Computed values

DFT (PBE) run on La3Mg in #123 finished: unit cell volume = 136.7 Å³, number of formula units Z = 1, volume per atom = 34.17 Å³
r2SCAN meta-GGA run on BaMn2As2 in #139 finished: unit cell volume (10 atoms) = 233.7 Å³, volume per atom = 23.37 Å³
DFT (PBEsol) run on Pt2GeSi in Pmn21 finished: unit cell volume (8 atoms) = 124.2 Å³, volume per atom = 15.53 Å³
revTPSS run on CaAlNbIr2 in #119 finished: unit cell volume = 190.5 Å³, number of atoms in the cell = 10